melt-quenched amorphous Si0.56H0.35O0.09 (1.844 g/cm3) was studied in r2SCAN with HSE06's shift (remark: a learned potential made the glass; this method failed a lab check: refractive index), where its refractive index at 633 nm equals 2.840.